r2SCAN+D4 run on Cd2P3I in C2/c finished: volume of the unit cell = 572.9 Å³, number of atoms in the cell = 24